Calculated properties

2H-WS2 (space group P63/mmc), Sn on S's site, in the growth that favours it most by r²SCAN+rVV10 with HSE06 band edges → formation energy with Fermi level in mid gap 2.24 eV